compound  method  result
cubic MgAl₂O₄(100) covered by tetragonal Pb₂ZrTiO₆(110) [perovskite (100)]  r2SCAN+rVV10  shortest distance across 1.78 Å
tetragonal SnO(001) covered by fcc Co(100)  r2SCAN+rVV10  shortest distance across 2.58 Å; interface dipole 0.63 eV
cubic GaSb(110) covered by tetragonal Ta₂Se(001)  r2SCAN+rVV10  shortest distance across 3.60 Å; interface dipole -0.263 eV
tetragonal Ca₄Sb₂O(001) covered by fcc Pt(111)  r2SCAN+rVV10  shortest distance across 2.68 Å; interface dipole 2.63 eV
orthorhombic PtO₂(010) covered by C49 ZrSi₂(001)  r2SCAN+rVV10  shortest distance across 1.62 Å; interface dipole -2.73 eV
orthorhombic antiperovskite Ba₃GeO(010) covered by cubic Nb₃Pt(100)  r2SCAN+rVV10  shortest distance across 2.01 Å; interface dipole 2.39 eV
orthorhombic Zn₂SnO₄(001) [spinel (100)] covered by cubic HoTe(100)  r2SCAN+rVV10  shortest distance across 2.23 Å; interface dipole -0.425 eV
rhombohedral InSe(0001) covered by C15 NdMg₂(111)  r2SCAN+rVV10  shortest distance across 2.55 Å; interface dipole -1.71 eV
cubic CsPbF₃(100) covered by cubic TiN(100)  r2SCAN+rVV10  shortest distance across 2.10 Å
I4/mmm NbGa3(001) on C2/c Bi2Ti4O11(100)  r2SCAN+rVV10  shortest distance across 2.18 Å; interface dipole 0.541 eV
rhombohedral RbIO₃(112̄0) covered by cubic C(110)  r2SCAN+rVV10  shortest distance across 1.41 Å
P4/mmm Ba2Nb5O9(001) on P-6m2 InSe(0001)  r2SCAN+rVV10  shortest distance across 3.11 Å; interface dipole -2.25 eV
orthorhombic BeSiN₂(010) covered by hexagonal Ru(101̄0)  r2SCAN+rVV10  shortest distance across 2.03 Å; interface dipole 0.02 eV
Im-3m W(111) on P-3m1 MgAl2C2(0001)  r2SCAN+rVV10  shortest distance across 2.13 Å; interface dipole 1.58 eV
rhombohedral MoS₂(0001) covered by hexagonal ScB₂(0001)  r2SCAN+rVV10  shortest distance across 2.58 Å; interface dipole -0.80 eV
P4/mbm Hf3Ge2(100) on Cmce Ta3I7(001)  r2SCAN+rVV10  shortest distance across 2.93 Å; interface dipole -1.34 eV
Fm-3m Co2FeAl(110) on Pnma PbBi2S4(001)  r2SCAN+rVV10  shortest distance across 2.27 Å
I41md TaP(001) on P-4m2 CdZnTe2(100) [zincblende (110)]  r2SCAN+rVV10  shortest distance across 2.82 Å
perovskite YScO₃(110) covered by monoclinic MoO₂(010)  r2SCAN+rVV10  shortest distance across 1.88 Å; interface dipole 0.16 eV
hexagonal BN(0001) covered by trigonal Ni₂In₃(0001)  r2SCAN+rVV10  shortest distance across 3.39 Å; interface dipole 0.637 eV
orthorhombic SiSe₂(110) covered by hexagonal MoN(101̄0)  r2SCAN+rVV10  shortest distance across 2.58 Å
tetragonal AlGaAs₂(100) [zincblende (110)] covered by hexagonal AuSn(101̄1)  r2SCAN+rVV10  shortest distance across 2.47 Å; interface dipole -0.11 eV
stannite Cu₂CdGeTe₄(001) covered by TaN(112̄0) (P6̄2m)  r2SCAN+rVV10  shortest distance across 1.92 Å
c-BN(111)B covered by fcc Cu(111), lattice match 3  r2SCAN+rVV10  shortest distance across 1.84 Å